First-principles data

According to r²SCAN+rVV10, Sn5Te6 (R-3m) has a barrier to sliding of 1.68 meV/Å² and a barrier to sliding, at the harder gap if there are two of 1.68 meV/Å².

According to r²SCAN+rVV10, Ga2Se5 (C2/m) has a barrier to sliding of 3.37 meV/Å² and a barrier to sliding, at the harder gap if there are two of 3.37 meV/Å².

At the r²SCAN+rVV10 level, Cu(H2PO2)2 (P21/c) shows a barrier to sliding of 5.18 meV/Å² and a barrier to sliding, at the harder gap if there are two of 5.18 meV/Å².

At the r²SCAN+D4 level, SbSeCl (P321) shows a barrier to sliding of 0.75 meV/Å² and a barrier to sliding, at the harder gap if there are two of 1.55 meV/Å².